[r²SCAN+rVV10] PtS2 in R-3m, at 600 K: lattice thermal conductivity within one 100 nm grain (a) = 30 W/(m K), lattice thermal conductivity within one 100 nm grain (b) = 30 W/(m K), lattice thermal conductivity within one 100 nm grain (c) = 0.70 W/(m K)
[r2SCAN] MnAl2Se3S in P1, at 300 K: lattice thermal conductivity within one 100 nm grain (a) = 3.2 W/(m K), lattice thermal conductivity within one 100 nm grain (b) = 3.3 W/(m K), lattice thermal conductivity within one 100 nm grain (c) = 4.0 W/(m K)
[r2SCAN] rhombohedral RhInF₆ in R3̄, at a temperature of 300 K: lattice thermal conductivity within one 100 nm grain (a) = 5.1 W/(m K), lattice thermal conductivity within one 100 nm grain (b) = 5.1 W/(m K), lattice thermal conductivity within one 100 nm grain (c) = 7.4 W/(m K)
[r2SCAN] rhombohedral Ca₃SF₃ in R3̄, at a temperature of 300 K: lattice thermal conductivity within one 100 nm grain (a) = 3.2 W/(m K), lattice thermal conductivity within one 100 nm grain (b) = 3.2 W/(m K), lattice thermal conductivity within one 100 nm grain (c) = 3.5 W/(m K)
[r²SCAN+rVV10] tetragonal In₂CaTe₄ in I422, at a temperature of 300 K: lattice thermal conductivity within one 100 nm grain (a) = 0.36 W/(m K), lattice thermal conductivity within one 100 nm grain (b) = 0.36 W/(m K), lattice thermal conductivity within one 100 nm grain (c) = 0.96 W/(m K)
[r2SCAN] monoclinic Sc₂BaSi₃O₁₀ in P2₁/m, at a temperature of 600 K: lattice thermal conductivity within one 100 nm grain (a) = 2.1 W/(m K), lattice thermal conductivity within one 100 nm grain (b) = 2.1 W/(m K), lattice thermal conductivity within one 100 nm grain (c) = 2.2 W/(m K)
[r2SCAN] orthorhombic Mg₃(BO₃)₂ (magnesium orthoborate) in Pnnm, at a temperature of 600 K: lattice thermal conductivity within one 100 nm grain (a) = 5.7 W/(m K), lattice thermal conductivity within one 100 nm grain (b) = 5.3 W/(m K), lattice thermal conductivity within one 100 nm grain (c) = 4.2 W/(m K)
[r2SCAN] hexagonal Ga(IO₃)₃ (gallium iodate) in P6₃, at a temperature of 300 K: lattice thermal conductivity within one 100 nm grain (a) = 1.4 W/(m K), lattice thermal conductivity within one 100 nm grain (b) = 1.4 W/(m K), lattice thermal conductivity within one 100 nm grain (c) = 1.4 W/(m K)
[r²SCAN+U] Sr3ZnNiO6 in R-3c, at 600 K: lattice thermal conductivity within one 100 nm grain (a) = 1.8 W/(m K), lattice thermal conductivity within one 100 nm grain (b) = 1.8 W/(m K), lattice thermal conductivity within one 100 nm grain (c) = 2.6 W/(m K)
[r²SCAN+U] triclinic Na₂Co(SeO₄)₂·2H₂O in P1̄, at a temperature of 300 K: lattice thermal conductivity within one 100 nm grain (a) = 2.1 W/(m K), lattice thermal conductivity within one 100 nm grain (b) = 1.7 W/(m K), lattice thermal conductivity within one 100 nm grain (c) = 1.2 W/(m K)
[r²SCAN+rVV10] 2H-lead iodide in P3̄m1, at a temperature of 300 K: lattice thermal conductivity within one 100 nm grain (a) = 0.82 W/(m K), lattice thermal conductivity within one 100 nm grain (b) = 0.82 W/(m K), lattice thermal conductivity within one 100 nm grain (c) = 0.37 W/(m K)
[r2SCAN] monoclinic SnCa₂O₂S₂ in C2/m, at a temperature of 600 K: lattice thermal conductivity within one 100 nm grain (a) = 1.6 W/(m K), lattice thermal conductivity within one 100 nm grain (b) = 2.2 W/(m K), lattice thermal conductivity within one 100 nm grain (c) = 1.4 W/(m K)
[r²SCAN+rVV10] monoclinic AlIn₂AsSe₃ in Cm, at a temperature of 300 K: lattice thermal conductivity within one 100 nm grain (a) = 1.9 W/(m K), lattice thermal conductivity within one 100 nm grain (b) = 4.9 W/(m K), lattice thermal conductivity within one 100 nm grain (c) = 2.1 W/(m K)
[r2SCAN] triclinic PtNi₇Si₈ in P1̄, at a temperature of 600 K (remark: metallic, and in good metals electrons carry most of the heat; the lattice part leaves out scattering by electrons, so may be too high): lattice thermal conductivity within one 100 nm grain (a) = 2.0 W/(m K), lattice thermal conductivity within one 100 nm grain (b) = 2.1 W/(m K), lattice thermal conductivity within one 100 nm grain (c) = 1.9 W/(m K)
[r²SCAN+rVV10] tetragonal GaInMgSe₄ in I4̄, at a temperature of 300 K: lattice thermal conductivity within one 100 nm grain (a) = 2.3 W/(m K), lattice thermal conductivity within one 100 nm grain (b) = 2.3 W/(m K), lattice thermal conductivity within one 100 nm grain (c) = 3.5 W/(m K)
[r²SCAN+rVV10] MnPtSe4 in C2/m, at 600 K: lattice thermal conductivity within one 100 nm grain (a) = 1.8 W/(m K), lattice thermal conductivity within one 100 nm grain (b) = 8.7 W/(m K), lattice thermal conductivity within one 100 nm grain (c) = 5.2 W/(m K)